Computed values

Within r2SCAN+rVV10, F1 O7 Ta3 (Pmma, no. 51) is found to have a total magnetic moment per atom of 0.00 μB per atom.